Computed values

r2SCAN+rVV10 gives calcite (calcium carbonate) a volume of the conventional unit cell (hexagonal axes) of 363.0 Å³, a number of atoms in the cell of 30 and a volume per atom of 12.10 Å³.

revPBE+D3 gives monoclinic Ni$_{3}$Sn$_{4}$ in No. 12 (remark: D3 may have made this false) a volume of the conventional unit cell of 244.0 Å³ and a number of formula units Z of 2.

PET-OMAD-S (machine-learned potential) gives trigonal InGaAs$_{2}$ in No. 156 a volume of the conventional unit cell of 102.0 Å³ and a number of formula units Z of 1.

MACE-MPA-0 (machine-learned potential) gives MnP-type platinum silicide a volume of the conventional unit cell (Z = 4) of 121.4 Å³ and a volume per atom of 15.18 Å³.

r2SCAN+rVV10 predicts that Be4GaAsTe4 in Imm2 has a volume of the conventional unit cell (Z = 2) of 448.4 Å³.

LDA predicts that hexagonal nickel selenide has a volume of the conventional unit cell (Z = 2) of 57.30 Å³.

PET-OMAD-S+D3(BJ) (machine-learned potential) gives AlGaSe2 in Cm a volume of the conventional unit cell (24 atoms) of 555.4 Å³.

PBE predicts that orthorhombic BaPbTi$_{2}$O$_{6}$ in No. 25 has a volume of the conventional unit cell of 140.2 Å³ and a number of formula units Z of 1.

PET-OMAD-S (machine-learned potential) gives orthorhombic CSi$_{3}$ in No. 51 a volume of the conventional unit cell of 123.4 Å³, a number of formula units Z of 2 and a volume per atom of 15.43 Å³.

HSE06 gives Au2InBi in Pmmm a volume of the conventional unit cell of 98.42 Å³ and a number of atoms in the cell of 4.

r2SCAN+rVV10 predicts that tetragonal BaCdSbF in No. 129 has a volume of the conventional unit cell of 204.0 Å³ and a number of atoms in the cell of 8.

vdW-DF-C09 gives monoclinic ordered In$_{0.5}$Ga$_{0.25}$Al$_{0.25}$Sb$_{0.75}$As$_{0.25}$ in No. 8 a volume of the conventional unit cell (32 atoms) of 983.5 Å³.

r2SCAN+D3(BJ) gives tetragonal As$_{2}$S$_{2}$Te in No. 109 a volume of the conventional unit cell (Z = 4) of 552.0 Å³.

PBE gives Ruddlesden-Popper Sr2TiO4 in I4/mmm a volume of the conventional unit cell of 195.3 Å³ and a number of formula units Z of 2.

r²SCAN gives PdGa6 in Cmcm a volume of the conventional unit cell (Z = 4) of 491.4 Å³ and a volume per atom of 17.55 Å³.

OFR2 predicts that tetragonal yttrium antimonide in No. 123 has a volume of the conventional unit cell of 53.31 Å³ and a number of formula units Z of 1.

r²SCAN gives cubic Mn$_{7}$VO$_{12}$ in No. 216 a volume of the conventional unit cell of 867.2 Å³, a number of formula units Z of 4 and a volume per atom of 10.84 Å³.

r²SCAN gives rhombohedral KNa(OCN)$_{2}$ in No. 160 a volume of the conventional unit cell (hexagonal axes) of 398.6 Å³ and a number of formula units Z of 3.

r2SCANh predicts that triclinic Cs$_{2}$K$_{3}$Li$_{3}$BaMgNi$_{2}$As$_{4}$S$_{4}$ in No. 2 has a volume of the conventional unit cell (Z = 2) of 1007 Å³.

PET-OMat-S (machine-learned potential) predicts that MoAs in I41md has a volume of the conventional unit cell (Z = 4) of 131.0 Å³.

PBEsol predicts that pyrite-type platinum pernitride has a volume of the conventional unit cell (12 atoms) of 110.4 Å³ and a volume per atom of 9.197 Å³.

r²SCAN predicts that GdHfTaO6 in P21/c has a volume of the conventional unit cell of 455.8 Å³ and a number of atoms in the cell of 36.

r²SCAN gives tetragonal Pt$_{5}$GeSb in No. 123 a volume of the conventional unit cell (7 atoms) of 116.1 Å³.

r²SCAN predicts that tetragonal K$_{2}$Be(CN$_{2}$)$_{2}$ in No. 82 has a volume of the conventional unit cell of 293.0 Å³ and a number of formula units Z of 2.